| formula | symmetry | case | functional | remark | result |
|---|---|---|---|---|---|
| (1 0 1) oP10-FeB4 surface | - | - | r2SCAN | - | work function Φ 4.83 eV |
| RhGaCuO4 | P4_122, tetragonal | - | r2SCAN | - | elastic stiffness constant C11 319 GPa; elastic stiffness constant C12 152 GPa; elastic stiffness constant C13 142 GPa; elastic stiffness constant C33 184 GPa; elastic stiffness constant C44 68.0 GPa; elastic stiffness constant C66 73.0 GPa |
| TlNO2 | P3_121, trigonal | - | r2SCAN | - | 6s-projected electron count per Tl site in the occupied bands 1.9; centroid of the occupied Tl 6s PDOS (E_VBM = 0) -3.48 eV; 6p-projected electron count per Tl site in the occupied bands 0.6; centroid of the occupied Tl 6p PDOS (E_VBM = 0) -3.89 eV; 2p-projected electron count per N site in the occupied bands 2.5; centroid of the occupied N 2p PDOS (E_VBM = 0) -6.29 eV |
| Sr2Ag3Zn4Ga | P-4m2 | - | r2SCAN | - | wavelength of the reflectance dip 720 nm; dip reflectance 72 % |
| LiVO5Te | P2_12_12_1, orthorhombic | lithium antisite on the tellurium site | r2SCAN with HSE06 band edges | - | zero-phonon line for hole capture in charge state 0 2.08 eV; E_rel (h⁺ capture at q = 0) 2.11 eV |
| Cu4PdSr | P-6m2, hexagonal | - | optB88-vdW | - | density of states N(E) averaged over approximately E_F ± 0.2 eV 0.298 states/eV per atom |
| Al5In2As6P | R3m, rhombohedral | - | PET-OMAD-S (machine-learned potential) | - | bulk modulus B_0 64 GPa |
| (1 1 1) Ir3Pa surface | Pm-3m, cubic | - | r2SCAN | - | work function Φ 4.35 eV |
| CuGdOSe | P4/nmm, tetragonal | - | r2SCAN | - | mean local plus induced spin moment per Gd atom 7 Bohr magnetons |
| VHfO4 | C2/m, monoclinic | - | r2SCAN+U | the magnetic order is undecided | largest atomic magnetic moment 0.74 Bohr magnetons; saturation magnetic polarisation J_s 0.15 T; energy advantage of parallel spin alignment over the best alternative arrangement 0.0 meV per magnetic atom |
| CsSbF6 | R-3 | - | r2SCAN | - | u_rms of Cs along c at 298 K 0.203 Å; u_rms of Cs perpendicular to c at 298 K 0.161 Å; u_rms of Sb along c at 298 K 0.194 Å; u_rms of Sb perpendicular to c at 298 K 0.136 Å; u_rms of F along c at 298 K 0.242 Å; u_rms of F perpendicular to c at 298 K 0.190 Å |
| SrMg2In3 | P63/mmc | - | r2SCAN | - | intraband plasma frequency 4.21 eV; rms band velocity at the Fermi level 6.21 ×10⁵ m/s; figure of merit ρ_0λ 19.0 ×10⁻¹⁶ Ω m²; ω_p,min 3.00 eV; maximum Drude plasma frequency 4.70 eV; resistivity scaling figure of merit ρλ for the best axis 15.6 ×10⁻¹⁶ Ω m² |
| TbMg (100) on a PbZrO3 (001) substrate | - | - | r2SCAN+rVV10 | - | shortest film–substrate distance 2.20 Å; interfacial dipole energy 0.27 eV |
| HfTiN2O | I4mm | -0.8% biaxial strain in the (110) plane | PBEsol | - | lowest q = 0 optical phonon frequency ν_opt (minus sign if imaginary) 169.3 1/cm |
| Cs3TiF8 | Cmcm | - | r2SCAN | - | opposite-spin valence band edge below the VBM 0.27 eV; spin splitting between the conduction band edges 2.55 eV |
| Fm-3m Pt(111) on R-3 MgTiO3(0001) | - | - | r2SCAN+rVV10 with HSE06 band edges | this method failed a lab check: a barrier's change between two metals on one substrate | n-type Schottky barrier height 2.10 eV; p-type Schottky barrier height 3.16 eV |
| C10H10Cl2N2OS | P-1, triclinic | - | r2SCAN+rVV10 | - | mean Bader charge on carbon atoms 0.27 e; mean Bader charge on hydrogen atoms 0.17 e; mean Bader charge on oxygen atoms -1.23 e; mean Bader charge on nitrogen atoms -1.33 e; mean Bader charge on sulfur atoms 0.03 e; mean Bader charge on chlorine atoms -0.28 e |
| TaSe2 | P63/mmc | layer: kind 2 of 2 | r2SCAN+rVV10 | - | monolayer electron affinity χ 5.38 eV; monolayer thickness t (top to bottom atomic plane) 3.35 Å; center-to-center distance between adjacent layers in the bulk 6.34 Å; distance of closest approach between atoms of different layers 3.64 Å |
| D024 Pt3Ti | P6_3/mmc, hexagonal | - | r2SCAN+SOC | The undoped crystal's own electrons and holes change the coefficient by 10 μV/K or more up to 10²¹ per cm³ at 300 K, up to 10²¹ at 600 K and up to 10²¹ at 900 K, and the second set's often at heavier doping and lower temperature too. Those values, of which some even have their sign reversed, hang on the overlap, and on giving electrons and holes the same relaxation time. HSE06 gives these bands no gap | intrinsic carrier concentration at 300 K 3.5e+20 cm^-3; intrinsic carrier concentration at 600 K 6.7e+20 cm^-3; intrinsic carrier concentration at 900 K 1.1e+21 cm^-3 |
| Pt2Ca6N | P2_1/c, monoclinic | - | r2SCAN | - | elastic stiffness constant C46 -1.1 GPa |
| V2Sr3H2O5 | Immm, orthorhombic | - | r2SCAN | - | ⟨V_Bader⟩(Sr) 16.0 Å3; ⟨V_Bader⟩(V) 8.4 Å3; ⟨V_Bader⟩(O) 13.6 Å3; ⟨V_Bader⟩(H) 7.2 Å3 |
| KSbC2O6 | C2/c, monoclinic | - | r2SCAN | - | 2p-projected electron count per C site in the occupied bands 1.4; centroid of the occupied C 2p PDOS (E_VBM = 0) -5.73 eV; 2p-projected electron count per O site in the occupied bands 4.8; centroid of the occupied O 2p PDOS (E_VBM = 0) -3.11 eV |
| YBaTe2F | P4/mmm, tetragonal | - | r2SCAN+rVV10 | - | computed SOC-corrected minimum direct gap 1.10 eV |
| (10-11) hexagonal InFeO3 surface | P6_3/mmc, hexagonal | terminated by half a plane of In, with 2 O beneath, from the bulk band edges | HSE06 | - | surface ionization potential 6.11 eV |